| compound | symmetry | method | lowest ω_opt(Γ) (< 0 if imaginary) [cm-1] |
|---|---|---|---|
| AgAl2Ni | R3m | DFT-PBEsol | 79.17 |